Simulation summary

Q: What does r2SCAN+rVV10 give for NbPS (Immm)?
A: The conventional cell volume is 194.8 Å³ and the number of formula units Z is 4.